Formula, Space group, System, Theory, Remark, Result, expt.
I-42d AgAlS2(110) with a R-3c CaCO3(10-14) overlayer, -, -, r²SCAN+rVV10 with HSE06 band edges, -, valence band offset Ev(film) − Ev(substrate) -1.89 eV; conduction band offset Ec(film) − Ec(substrate) 2.05 eV, -
orthorhombic MgRh5Al6, "Immm, No. 71", -, r2SCAN, -, incompressibility 177 GPa, -
cubic Mn2In2O7, "Fd-3m, No. 227", -, r2SCAN, -, crystal density 6.53 g/cm³; formation energy ΔEcp relative to the most competing phases -15 meV atom⁻¹; cohesive energy 4.78 eV per atom, -
ZnGa2Te3S, P1, electrons, r²SCAN + SOC, -, "Seebeck coefficient (1e+18 cm⁻³ doping, 300 K) -315 μV K⁻¹; Seebeck coefficient (1e+19 cm⁻³ doping, 300 K) -137 μV K⁻¹; Seebeck coefficient (1e+20 cm⁻³ doping, 300 K) -59 μV K⁻¹", -
stannite-type CuZn2InS4, -, Cu vacancy (VCu), r²SCAN with HSE06 band edges, -, (1-/0) defect level above the top of the valence band 0.13 eV; (1-/0) defect level below the bottom of the conduction band 1.91 eV, -
triclinic YSbO4, "P-1, No. 2", -, r2SCAN, -, energy above hull (E_hull) 0.0 meV atom⁻¹; cohesive energy 5.63 eV per atom; crystal density 6.08 g/cm³; SOC-corrected formation energy -2.622 eV per atom, -
trigonal Fe3Al2Si, "P-3m1, No. 164", "ε_biax = +2% in the (0001) plane, all other strains zero", r²SCAN+SOC, doubtful, calculated VBM–CBM gap 0.00 eV, -
Sr2InTaO6, P21/c, "Sr vacancy, in the growth that favours it most", r²SCAN with HSE06 band edges, -, defect formation energy at the valence band maximum (q = +2) 2.36 eV; defect formation energy at the valence band maximum (q = +1) 3.09 eV; defect formation energy at the valence band maximum (q = -1) 4.88 eV; defect formation energy at the valence band maximum (q = -2) 6.21 eV, -
orthorhombic Ti3P(101) surface, "Pnma, No. 62", -, PBEsol, -, γ_surf 2.31 J m⁻², -
Fe2O2(TeO3), P21/c, at 600 K, r²SCAN+U, -, upper cut-off frequency enclosing 50% of the integrated spectral thermal conductivity κ(ω) 53 1/cm; upper cut-off frequency enclosing 90% of the integrated spectral thermal conductivity κ(ω) 187 1/cm, -
tetragonal MgRh2NiC, "P4/mmm, No. 123", -1.6% (110) biaxial strain, PBEsol, -, V/N 11.9 Å³ per atom, -
rhombohedral YCrF6, "R-3, No. 148", -1.5% (0001) biaxial strain, PBEsol+DMFT, -, max. long-lived d moment (PM state) 2.931 Bohr magnetons; maximum instantaneous local moment of a d shell 3.014 Bohr magnetons, -
monoclinic Ga2AlP3, "Cm, No. 8", Cm atomic arrangement with 39% mixed pairs, PBEsol, -, calculated VBM–CBM gap 1.49 eV, -
Y4Cu2AuSb8, I-42m, -, r2SCAN, -, 450 nm reflectance 50 %; 550 nm reflectance 49 %; 633 nm reflectance 48 %; 650 nm reflectance 48 %, -
NiO, Fm-3m, -, rev-vdW-DF2, doubtful, electronic DOS in a window of about ±0.4 eV centered on the Fermi energy 0.784 states/eV per atom; maximum local spin moment 1.226 Bohr magnetons, "ordered moment 1.81 μB (single crystal, for Ni, spin moment gS, neutron diffraction)"
HgC4N2H4Br2, C2/m, -, r²SCAN+rVV10, -, carbon electric field gradient (EFG) asymmetry parameter 0.63; electric field gradient Vzz at N -7.91 ×10²¹ V/m²; nitrogen electric field gradient (EFG) asymmetry parameter 0.51; unsigned quadrupole coupling constant (QCC) of N 3.91 MHz; highest NQR transition frequency for N 3.43 MHz, -
triclinic Ba3Mn3N5, "P-1, No. 2", -, r²SCAN shifted to the HSE06 gap, -, calculated onset energy in excess of the band gap Eg 0.07 eV; direct optical absorption onset E_onset at 10 μm⁻¹ 1.54 eV; α_dir(589 nm) 30 per μm; ideal PCE at 0.5 μm absorber thickness (direct transitions only) 30.8 %, -
monoclinic YBiO4, "P2/c, No. 13", "Cr on the Bi site (CrBi), chemical potentials set by the host's decomposition products", r²SCAN with HSE06 band edges, further charges may be stable, defect formation energy at the valence band maximum (q = +1) -0.58 eV; defect formation energy at the valence band maximum (q = 0) 1.52 eV, -
orthorhombic CaYGaGe, "Amm2, No. 38", -, r2SCAN, -, shear elastic modulus 45.3 GPa; E 110 GPa; ν 0.21; crystal density 4.68 g/cm³; bulk modulus under hydrostatic loading 62.5 GPa; universal elastic anisotropy index 0.18, -
amorphous Co0.65Hf0.18Nb0.1Ta0.07, -, -, r2SCAN, a learned potential made the glass, volumetric mass density 11.2 g/cm³, -
rhombohedral Au4AlP10, "R3m, No. 160", -, r2SCAN, -, "abs. cross section per particle volume (small sphere in water, 400–700 nm) 5.6 μm²/μm³; abs. cross section per particle volume (small sphere in water, 700–1350 nm) 2.3 μm²/μm³", -
orthorhombic Ca2IrCuAl, "Imm2, No. 44", -, r2SCAN, -, 5d orbital population per Ir atom (occupied states) 8.5; occupied Ir 5d band centre relative to EF -2.42 eV; 3d orbital population per Cu atom (occupied states) 9.8; occupied Cu 3d band centre relative to EF -3.22 eV; 3p orbital population per Al atom (occupied states) 2.7; occupied Al 3p band centre relative to EF -2.75 eV, -
monoclinic HfSnSi2O7, "C2, No. 5", "In on the Sn site (InSn), growth conditions giving the lowest defect formation energy", r²SCAN with HSE06 band edges, -, defect formation energy at the valence band maximum (q = +1) -1.72 eV; defect formation energy at the valence band maximum (q = 0) 0.69 eV; defect formation energy at the valence band maximum (q = -1) 2.89 eV, -
trigonal V2Mn4Ga3, "P-3m1, No. 164", -, r2SCAN, -, DOS at the Fermi level 0.47 per eV per atom, -